DFT results

Formula & Symmetry & Case & Method & Remark & Result \\
\hline
Ca2P2S6 & P21/c & N on S's site, site 4e at 0.08 0.19 0.93, in the growth that favours it most & r²SCAN with HSE06 band edges & - & midgap formation energy 1.60 eV \\
Y8IrCu2 & C2/m & - & r²SCAN & - & Drude plasma energy ħΩ_p 1.83 eV; v$_F$,rms 2.26 ×10⁵ m/s; ρ·λ 35.0 ×10⁻¹⁶ Ω m²; smallest intraband plasma frequency 1.75 eV; plasma frequency along the direction where it is highest 1.93 eV; product of resistivity and electron mean free path along the most favourable axis 30.3 ×10⁻¹⁶ Ω m² \\
C$_4$H$_4$AgF$_4$N$_2$NbO & Cmce & - & r²SCAN+rVV10 & - & n(O 2p) per atom summed over filled states 4.8; occupied O 2p band center relative to the valence band maximum -3.75 eV; n(N 2p) per atom summed over filled states 3.2; occupied N 2p band center relative to the valence band maximum -5.39 eV; n(H 1s) per atom summed over filled states 0.6; occupied H 1s band center relative to the valence band maximum -6.72 eV \\
Ta$_2$Mn$_2$Ba$_6$Na$_2$O$_{17}$ & P$\bar{3}$m1 & - & r²SCAN+U & - & fully spin-polarised energy range at the top of the valence band 0.05 eV; energy of the other spin channel's band edge above the conduction band minimum 0.74 eV \\
Cu3Ga3SiSe8 & P-4 & P on Si's site & r²SCAN with HSE06 band edges & - & unpaired-spin count for q = +1 0.00; unpaired-spin count for q = 0 1; unpaired-spin count for q = -1 0.00 \\
MnBi$_2$Tl$_3$Te$_6$ & C2/m & - & r²SCAN+rVV10 & - & J$_s$ 0.13 T; spin polarization ratio at the Fermi level 73 % \\
AgGe$_2$Te$_3$ & C2/c & ε$_{biax}$ = -1% in the (010) plane & CHGNet 0.3.0 (machine-learned potential) & - & V/N 26.5 Å3/atom \\
Ga$_2$SiSe & I$\bar{4}$2d & - & r²SCAN+SOC & - & σ$_{aa}$/τ at zero doping and T = 600 K 2.7e-05 ×10¹⁸ per Ω m s; σ$_{aa}$/τ at zero doping and T = 900 K 0.0044 ×10¹⁸ per Ω m s; σ$_{cc}$/τ at zero doping and T = 600 K 2.8e-05 ×10¹⁸ per Ω m s; σ$_{cc}$/τ at zero doping and T = 900 K 0.0045 ×10¹⁸ per Ω m s \\
Au$_3$Rb$_4$Br & P4/mmm & - & full matrix elements in PBEsol, on HSE06's bands & - & hole mobility μ$_h$ (full matrix elements) 74 cm2/V·s \\
PtPd$_{14}$Mg & P4/mmm & - & r²SCAN & - & Pd spin moment magnitude (with SOC) 0.27 Bohr magnetons; Pt spin moment magnitude (with SOC) 0.31 Bohr magnetons; spin contribution to the total magnetic moment with SOC 3.84 μB per formula unit \\
CdC$_4$N$_2$H$_4$Cl$_2$ & C2/m & Cd vacancy defect & r²SCAN+rVV10 with HSE06 band edges & further charges may be stable & (+2/+1) defect level above the top of the valence band 0.37 eV; (+2/+1) defect level below the bottom of the conduction band 3.48 eV; (+1/0) defect level above the top of the valence band 1.05 eV; (+1/0) defect level below the bottom of the conduction band 2.79 eV; (0/-1) defect level above the top of the valence band 1.31 eV; (0/-1) defect level below the bottom of the conduction band 2.54 eV \\
CuCrF6 & R-3 & - & r²SCAN+U & - & hull distance 0.0 meV atom⁻¹; crystallographic density D$_x$ 4.31 g/cm³ \\
Ba6PSe2I3 & C2/m & - & r²SCAN+rVV10 & - & formation energy from the elements -1.93 eV atom⁻¹ \\
fluorite-type Ga$_2$Pt & Fm$\bar{3}$m & - & r²SCAN & - & formation energy from the elements -0.63 eV atom⁻¹ \\
CaPb2SnBr8 & P2/m & - & r²SCAN+rVV10 & - & calculated VBM–CBM gap 2.70 eV \\
VMgF$_4$ & Cmmm & 600 K & r²SCAN+U & - & 50% quantile of the κ$_L$-weighted phonon frequency distribution for a 100 nm grain size 138 cm-1; 90% quantile of the κ$_L$-weighted phonon frequency distribution for a 100 nm grain size 298 cm-1 \\
RbCsGeSe$_2$S & C2/m & - & r²SCAN+SOC & - & valence-band spin-splitting energy 0.00 meV; valence-band spin-splitting coefficient α 0.00 eV Å; conduction-band spin splitting 0.00 meV; conduction-band spin-splitting coefficient α 0.00 eV Å \\
TaIr & P4/mmm & +0.5% uniaxial strain along [100] & GGA-PBEsol & - & lowest ω$_{opt}$(Γ) (< 0 if imaginary) 125.3 cm-1 \\
Mo$_3$W$_2$V$_2$ & C2/m & - & r²SCAN & - & colour parameter L* 81; CIE 1976 a* coordinate 1; CIELAB b* (+ yellow, − blue) 1; chroma C* 2 \\
B$_6$C & R$\bar{3}$m & - & r²SCAN & - & unscreened plasma energy of the conduction electrons 1.50 eV; minimum principal-axis bare plasma energy ħω_p,min 1.32 eV; solar absorptance of an opaque sample 67 %; visible transmittance T$_{vis}$ at a film thickness of 10 nm 39 %; width of the photon-energy range with hyperbolic dispersion 0.00 eV; mean imaginary part of the interband dielectric function from 800 to 2500 nm 2.7 \\
CdCu$_2$GeSe$_3$S & Cm & - & HSE & - & calculated direct band gap 1.02 eV; calculated band gap with SOC 0.97 eV; calculated minimum direct band gap with spin-orbit coupling 0.97 eV \\
SnCu$_2$Sr$_2$ & Immm & - & r²SCAN & - & calculated band gap with SOC 0.00 eV \\
InCs$_2$Cl$_5$ & P4/mmm & - & LDA & doubtful: the pseudopotential, basis or grid may have caused an error & effective mass of electrons 1.02 m0 \\
Pt$_2$PdSrSi$_2$ & P$\bar{3}$m1 & - & r²SCAN & - & rigidity modulus 44.3 GPa; modulus of elasticity in tension 118 GPa; transverse contraction ratio 0.33; crystallographic density D$_x$ 9.56 g/cm³; hydrostatic bulk modulus 109 GPa; universal anisotropic index 1.1 \\